Simulation summary

When monoclinic NiTi(PO4)2 in P21/m is calculated with r2SCAN+U, the E above hull is 32 meV/atom and the theoretical density is 3.59 g/cc.
When LaRuGa6 in P4/mmm is calculated with r²SCAN, the per-atom electron population of the occupied Ga(4s) states is 1.0, the band center ε_4s − E_F of occupied Ga states is -6.65 eV, the per-atom electron population of the occupied Ga(4p) states is 2.0 and the band center ε_4p − E_F of occupied Ga states is -3.48 eV.
When monoclinic Na2Ca3HfO6 in C2/m is calculated with r²SCAN, the m_e* is 0.74 m_e.
When SrIrO4 in Pbcm is calculated with r²SCAN, the magnitude of the spin contribution to the iridium magnetic moment in the presence of SOC is 0.75 Bohr magnetons.
When monoclinic C12H8MnN2O4 in C2/c is calculated with r2SCAN+rVV10, the stiffness coefficient c46 is -2.1 GPa.
We ran r²SCAN on orthorhombic Ni4PdPt5 in Pmmm and found that its average volume per atom is 13.6 Å³ per atom.
We ran r²SCAN on orthorhombic Sc5Pd2 in Ibam and found that its interband contribution to ε_2 at 0.5 eV is 46, its interband contribution to ε_2 at 0.75 eV is 33, its interband contribution to ε_2 at 1 eV is 30, its interband contribution to ε_2 at 1.25 eV is 29, its interband contribution to ε_2 at 1.5 eV is 25 and its interband contribution to ε_2 at 2 eV is 14.
We ran r2SCAN with the gap of HSE06, with independent particles on monoclinic SrAlTh2TaO9 in P21 and found that its largest principal refractive index in the long-wavelength limit is 2.11 and its single-oscillator energy E_0 is 9.8 eV.
We ran r2SCAN+rVV10 on LiAgSn2Cl6 in R3 and found that its electron mass m* in the basal (ab) plane is 1.4 m_e and its conduction-band effective mass along c is 1.3 m_e.
When In2CrF6 in P-1 (at 300 K) is calculated with r2SCAN+U, the κ_L,a is 1.7 W m-1 K-1, the b-direction phonon thermal conductivity k_ph is 1.2 W m-1 K-1 and the lattice part of the thermal conductivity along c is 2.0 W m-1 K-1.
We ran r2SCAN shifted to the HSE06 gap on orthorhombic YAlS3 in Pnma and found that its refractive index along the a axis at 589 nm is 2.74, its refractive index along the b axis at 589 nm is 2.69 and its refractive index n_c at 589 nm is 2.69.
When an YH2 contact on 6H-SiC(000-1) is calculated with r2SCAN with HSE06 band edges (remark: this method failed its lab check), the n-type barrier height is 1.68 eV and the p-type barrier height is 1.23 eV.
We ran r2SCAN+rVV10 on tetragonal Zn2SnSe4 in I-4 (for T = 300 K) and found that its intragranular κ_lat along the a axis (grain size 100 nm) is 3.7 W m-1 K-1, its lattice thermal conductivity along the b axis within a single 100 nm grain is 3.7 W m-1 K-1 and its phonon thermal conductivity in the c direction inside one 100 nm grain is 3.1 W m-1 K-1.
We ran r²SCAN on tetragonal Li2Sr3(100) in P42/mnm (terminated by Sr over Sr and 2 Li) and found that its direction-averaged surface stress (tensile positive) is 0.2 N/m.
We ran r²SCAN on rhombohedral Ba2SnB6O12 in R-3 and found that its magnetic moment per atom is 0.00 μB per atom.
We ran HSEsol on NiTe in R-3m and found that its density of states within about 0.2 eV of the Fermi energy is 0.527 states/eV per atom and its mean Fermi speed is 6.488 10⁵ m/s.
When trigonal ZnCoTeO6 in P-31c is calculated with r2SCAN+U, the computed min. direct gap is 1.43 eV and the computed band gap with SOC is 1.41 eV.
When cubic Ca4Ga6O13 in I-43m (cell parameters taken from Ca4Al6O13) is calculated with GGA-PBEsol (remark: without LO-TO splitting), the highest Γ-point phonon frequency is 764 cm-1.
We ran r2SCAN+rVV10 on monoclinic ordered CoSe0.5S0.5 in P2 and found that its shortest distance between atoms in adjacent layers is 3.59 Å.
When rhombohedral Y4Cu3Ga in R-3m is calculated with r²SCAN, the C_abs/V of a small sphere in water (400–700 nm) is 19 μm²/μm³ and the C_abs/V of a small sphere in water (700–1350 nm) is 8.9 μm²/μm³.
We ran r2SCAN+rVV10 on rhombohedral Na2HfI6 in R-3 and found that its monolayer electron affinity χ is 4.02 eV, its layer thickness z_max − z_min from atomic coordinates is 3.39 Å, its layer strain upon isolation from the bulk is 0.2 %, its basal spacing of the crystal is 6.75 Å and its shortest distance between atoms in adjacent layers is 4.18 Å.
We ran r2SCAN+rVV10 on triclinic C21H34O4SSi in P1 and found that its energy offset between the first and second valence bands is 0.04 eV.
We ran r²SCAN on AgAu5Zn6 in Cmmm and found that its per-atom electron population of the occupied Ag(4d) states is 9.9, its band center ε_4d − E_F of occupied Ag states is -5.40 eV, its per-atom electron population of the occupied Au(5d) states is 9.8, its band center ε_5d − E_F of occupied Au states is -5.16 eV, its per-atom electron population of the occupied Zn(3d) states is 10 and its band center ε_3d − E_F of occupied Zn states is -7.92 eV.
When L12 Pt3In (uniaxial ε_[111] = +2.25%, ε_⊥ = 0) is calculated with optB88-vdW, the lowest Γ-point phonon frequency excluding acoustic modes (imaginary reported as negative) is 82.73 cm-1.
We ran r²SCAN on double perovskite La2MgGeO6 and found that its upper limit of the phonon spectrum is 725 cm-1, its phonon band centre is 341 cm-1, its first-moment Debye temperature is 654 K, its width of the largest phonon bandgap is 17 cm-1, its energy of zero-point lattice vibrations is 63.4 meV/atom and its specific isochoric heat capacity c_v at T = 298 K is 0.413 J g⁻¹ K⁻¹.
We ran r²SCAN on tetragonal Pd4CuAl3 in P4/mmm and found that its average volume per atom is 13.9 Å³ per atom.
We ran r2SCAN+rVV10 on TaSbSe4 in C2/m and found that its stiffness coefficient c46 is -14.0 GPa.
We ran r2SCAN+rVV10 on rhombohedral Ba2BiSbO6(11-20) grown on tetragonal CuAlTe2(110) and found that its work per unit area to separate the interface into two free surfaces is 1.02 J/m2, its minimum interfacial distance is 1.72 Å and its dipole-induced potential shift at the interface is -0.25 eV.
We ran r²SCAN on rhombohedral Sr3Pd7Ga2 in R-3m (remark: metallic, and in good metals electrons carry most of the heat) and found that its Pugh's ratio B/G is 2.43, its v_l is 4.19 km/s, its transverse acoustic velocity is 2.16 km/s, its Debye velocity is 2.42 km/s, its Θ_D is 268 K and its minimum lattice thermal conductivity κ_min is 0.65 W m-1 K-1.
When monoclinic BaRuCl6 in C2/c is calculated with r2SCAN+rVV10, the E above hull is 0.0 meV/atom, the cohesive energy E_c is 3.75 eV/atom and the theoretical density is 3.53 g/cc.
We ran DD-RSH-CAM on the V_F defect in hexagonal Ag2HfF6 in P-62m (Wyckoff position 3g (0.66, 0, 0.5)) and found that its (+/-) transition level above the valence band is 5.76 eV and its (+/-) transition level below the conduction band is 1.49 eV.
We ran r2SCAN+rVV10 on orthorhombic BaLaAgTe2S in Cmcm and found that its Pugh's ratio B/G is 1.71, its v_l is 3.64 km/s, its transverse acoustic velocity is 2.09 km/s, its Debye velocity is 2.32 km/s, its Θ_D is 220 K and its minimum lattice thermal conductivity κ_min is 0.44 W m-1 K-1.